First-principles data

Lu5Tc2O12 in No. 12 was studied in r2SCAN, where its first-neighbor distance r(Tc–O) equals 1.93 Å and its first-neighbor distance r(Lu–O) equals 2.15 Å.
Conduction electrons in SnSe5 in No. 12 was studied in r²SCAN+SOC (remark: The undoped crystal's own electrons and holes change the coefficient by 10 μV/K or more up to 10¹⁸ per cm³ at 600 K and up to 10¹⁹ at 900 K, and the second set's often at heavier doping and lower temperature too. Those values hang on the gap, and on giving electrons and holes the same relaxation time. r2SCAN usually makes a gap too narrow. HSE06 gives these bands a gap of 0.76 eV), where its (PF/τ)_max (300 K, abs(S) ≥ 100 μV/K) equals 5.3 ×10¹⁰ W/(m K² s) and its (PF/τ)_max (600 K, abs(S) ≥ 100 μV/K) equals 26 ×10¹⁰ W/(m K² s).
A H interstitial defect in Rb2SrThS4 in No. 10 was studied in r²SCAN+rVV10 with HSE06 band edges, where its ε(+1/-1) − E_v equals 2.10 eV and its E_c − ε(+1/-1) equals 1.10 eV.
Within SCAN, AlB5N3As3 in Amm2 is found to have an average DOS within approximately ±0.4 eV of the Fermi level of 0.197 states/eV per atom.
Ca2Zn2SiGa in No. 187 was studied in PET-OMAD-S (machine-learned potential), where its wavenumber of the lowest-lying optical phonon at the Brillouin zone centre (negative if imaginary) equals 37.17 1/cm.
Within r²SCAN+rVV10, CHF2KO4S2 in No. 14 is found to have a distance to the convex hull of 287 meV/atom, an atomization energy per atom of 4.09 eV per atom and a mass per unit volume of 2.44 g/cm^3.
Within PBEsol, ordered HgSnS0.5Te1.5 in No. 47 is found to have a volume of 27.1 Å³ per atom.
TiSnO4 in No. 109 was studied in r2SCAN, where its distance to the convex hull equals 49 meV/atom, its atomization energy per atom equals 5.77 eV per atom, its mass per unit volume equals 5.66 g/cm^3 and its formation energy per atom including spin-orbit coupling equals -2.545 eV per atom.
BaNi2Zn3 in No. 63 was studied in r2SCAN, where its optical dielectric constant (real part, 633 nm) equals -7.4 and its Im(ε) at 633 nm equals 13.
Experimentally, BaGa4Se7 (Pc) has a band gap of 2.64 eV. Within an optimally tuned hybrid with spin-orbit coupling, BaGa4Se7 in No. 7 (on the r2SCAN+rVV10 structure) is found to have a calculated E_gap of 3.03 eV.
Within r²SCAN+SOC, NiPdPtAl in No. 47 is found to have a magnetization due to electron spin of 0.17 T.
Within r2SCAN, NbVMo4 in P4/mmm is found to have a density of states at the Fermi level of 0.46 per eV per atom.
MgIrIn4 in No. 140 was studied in r2SCAN, where its first-neighbor distance r(Mg–Ir) equals 2.69 Å and its first-neighbor distance r(Ir–In) equals 2.87 Å.
Within r2SCAN, FePd5Pt6 in No. 65 is found to have a mean Bader atomic volume of iron of 9.6 Å^3, a mean Bader atomic volume of palladium of 14.1 Å^3 and a mean Bader atomic volume of platinum of 16.5 Å^3.
Within r²SCAN+rVV10 with HSE06 band edges, Pm-3m Ti3AlN(110) on R-3m BaTiF6(01-12) (remark: this method failed a lab check: a barrier's change between two metals on one substrate) is found to have a Schottky barrier to the conduction band of 0.472 eV and a Schottky barrier to the valence band of 6.17 eV.
Within r2SCAN, the Pt 4f XPS peak of L12 Ni3Pt in No. 221 (reference: platinum, in space group 225) is found to have an electron binding energy with the Fermi level taken as zero of 71.67 eV, a core-electron binding energy shift (ΔCEBE) of 0.60 eV, an initial-state shift of 0.19 eV and a core-hole screening contribution to the binding energy shift of 0.41 eV.
LiGaP2Se6 in No. 163 was studied in r²SCAN+rVV10, where its magnitude of the Ga quadrupole coupling constant equals 3.76 MHz, its highest zero-field quadrupole resonance frequency of the Ga nuclei equals 1.88 MHz, its main component V_zz of the EFG tensor at P equals -0.169 ×10²¹ V/m², its quadrupole asymmetry parameter for phosphorus equals 0.00, its main component V_zz of the EFG tensor at Se equals 44.4 ×10²¹ V/m² and its quadrupole asymmetry parameter for selenium equals 0.57.
Within r²SCAN+rVV10, Pr2(C2O4)3·6H2O in No. 2 is found to have an effective mass of holes in the a direction of 1.5 m_0.
P vacancy in YZnPO in R-3m (in the growth that favours it most) was studied in r²SCAN with HSE06 band edges, where its ΔE_f(q = +1) with the Fermi energy at the VBM equals 0.67 eV, its ΔE_f(q = 0) with the Fermi energy at the VBM equals 2.01 eV, its ΔE_f(q = -2) with the Fermi energy at the VBM equals 4.55 eV and its ΔE_f(q = -3) with the Fermi energy at the VBM equals 5.96 eV.
Si5C3 in No. 38 (at 4 GPa) was studied in TM, where its average DOS within approximately ±0.2 eV of the Fermi level equals 0.278 states/eV per atom.
Within r2SCAN, Mg3V2O8 in Cmce is found to have a bulk modulus B of 120 GPa.
Within diffusion Monte Carlo on cohesion (with LDA's fixed nodes), cryolite-type Na3ScCl6 is found to have a DMC atomization energy per atom of 3.81 eV per atom.
Within r²SCAN+rVV10 and r²SCAN, Ba2P7I in P21/m is found to have a wavenumber of the most intense infrared band of 108 1/cm, a maximum IR mode intensity of 117 km/mol, a total integrated IR intensity of 930 km/mol and a highest polar LO phonon frequency of 472 1/cm.
Interstitial N in Sr5Ti2N6 in C2/c was studied in HSE06, where its ε(+1/0) − E_v equals 0.62 eV, its donor ionization energy (+1/0) equals 1.97 eV, its acceptor ionization energy (0/-1) equals 1.67 eV, its E_c − ε(0/-1) equals 0.92 eV, its ε(-1/-3) − E_v equals 2.36 eV and its E_c − ε(-1/-3) equals 0.23 eV.
Ruddlesden-Popper Ba2ZrO4 in No. 139 was studied in r2SCAN, where its ε_s equals 35.5.
K3In2GaO6 in C2/m was studied in PBEsol, where its electron effective mass equals 0.30 m_0.
Zr4IrCu in No. 65 was studied in r2SCAN, where its plasma energy equals 3.45 eV, its Fermi-surface rms average of v_F equals 4.52 ×10⁵ m/s, its product of resistivity and mean free path equals 19.8 ×10⁻¹⁶ Ω m², its min. plasma freq. equals 3.16 eV, its maximum plasma frequency equals 3.78 eV and its best-axis ρλ equals 16.4 ×10⁻¹⁶ Ω m².
Within r²SCAN with HSE06 band edges, a Rb-site vacancy in RbSmMo2O8 in No. 60 (remark: further charges may be stable) is found to have a number of unpaired electrons (q = 0) of 1 and a number of unpaired electrons (q = -1) of 0.00.
Within r2SCAN, Ce2HfVN5 in No. 36 is found to have a density of states at the Fermi energy including spin-orbit interaction of 0.52 per eV per atom.
Within r2SCAN, AcRhSi3 in No. 63 is found to have a calculated E_gap of 0.00 eV.
Within HSE06+D3(BJ), TiNb3S4Se4 in P3m1 (at 6 GPa) is found to have a volume of 17.9 Å³ per atom.
Within r²SCAN with HSE06's shift, a-In0.84Sn0.06Ga0.05Zn0.05O1.51 (remark: a learned potential made the glass) is found to have a refractive index n at λ = 633 nm of 2.145.